First-principles data

MgSn2F6 in P21/c
functional: r²SCAN
minimum magnesium–fluorine bond distance d_min: 1.97 Å
minimum tin–fluorine bond distance d_min: 2.07 Å

Ca4ZrTi3Ge4O20 in P-1
functional: r²SCAN
minimum germanium–oxygen bond distance d_min: 1.74 Å
minimum titanium–oxygen bond distance d_min: 1.85 Å
minimum zirconium–oxygen bond distance d_min: 2.03 Å
minimum calcium–oxygen bond distance d_min: 2.28 Å

Rb2TiO3 in Cmce
functional: r²SCAN
minimum titanium–oxygen bond distance d_min: 1.77 Å
minimum rubidium–oxygen bond distance d_min: 2.85 Å

CaOsO4 in Cmcm
functional: r²SCAN
minimum osmium–oxygen bond distance d_min: 1.88 Å
minimum calcium–oxygen bond distance d_min: 2.36 Å